First-principles data

At the hybrid DFT (HSE06) level, trigonal MnSnWO6 (P-31c) shows a magnitude of the largest Mn magnetic moment within atomic spheres of 4.35 μB.
According to hybrid DFT (HSE06), monoclinic C15H15CuNO5 (P2_1) has a magnitude of the largest Cu magnetic moment within atomic spheres of 0.74 μB.
At the hybrid DFT (HSE06) level, tetragonal K2NiRhF6 (I4/mmm) shows a magnitude of the largest Ni magnetic moment within atomic spheres of 1.73 μB and a magnitude of the largest Rh magnetic moment within atomic spheres of 0.67 μB.
According to hybrid DFT (HSE06), triclinic C12H24Cl2CuN4O18Sr2 (P-1) has a magnitude of the largest Cu magnetic moment within atomic spheres of 0.75 μB.
At the hybrid DFT (HSE06) level, triclinic Ca3Mn2SbO9 (P-1) shows a magnitude of the largest Mn magnetic moment within atomic spheres of 3.35 μB.
According to hybrid DFT (HSE06), monoclinic NiAu2ScO6 (C2/c) has a magnitude of the largest Ni magnetic moment within atomic spheres of 1.58 μB and a magnitude of the largest O magnetic moment within atomic spheres of 0.26 μB.
According to hybrid DFT (HSE06), orthorhombic Rb2Rh3S4 (Fmmm) has a magnitude of the largest Rh magnetic moment within atomic spheres of 0.73 μB and a magnitude of the largest S magnetic moment within atomic spheres of 0.12 μB.
According to hybrid DFT (HSE06), UBrF2 (Cmcm) has a magnitude of the largest U magnetic moment within atomic spheres of 2.57 μB.
At the hybrid DFT (HSE06) level, monoclinic Mn3Ga2O8 (C2/m) shows a magnitude of the largest Mn magnetic moment within atomic spheres of 3.28 μB.
According to hybrid DFT (HSE06), tetragonal Rb3Pa2S5Cl2 (I4/mmm) has a magnitude of the largest Pa magnetic moment within atomic spheres of 0.90 μB.
At the hybrid DFT (HSE06) level, LiV3O6 (P1) shows a magnitude of the largest V magnetic moment within atomic spheres of 1.48 μB.
According to hybrid DFT (HSE06), Ag2NiGaF8 (P2/m) has a magnitude of the largest Ni magnetic moment within atomic spheres of 1.77 μB, a magnitude of the largest Ag magnetic moment within atomic spheres of 0.33 μB and a magnitude of the largest F magnetic moment within atomic spheres of 0.14 μB.
At the hybrid DFT (HSE06) level, tetragonal Fr2PtO2 (I4/mmm) shows a magnitude of the largest Pt magnetic moment within atomic spheres of 0.74 μB and a magnitude of the largest O magnetic moment within atomic spheres of 0.44 μB.
According to hybrid DFT (HSE06), Ag6(TeO6)(O2) (R-3) has a magnitude of the largest O magnetic moment within atomic spheres of 0.41 μB.
According to hybrid DFT (HSE06), monoclinic BiCrCl6 (C2) has a magnitude of the largest Cr magnetic moment within atomic spheres of 2.76 μB.
According to hybrid DFT (HSE06), Th2S3-type Ti2O3 (Pnma) has a magnitude of the largest Ti magnetic moment within atomic spheres of 0.49 μB.